Calculated properties

HSE06+D3 run on WMo2S4Te2 (Cm), sheet, 2 layers finished: cleavage energy Ecl = 0.4 J/m^2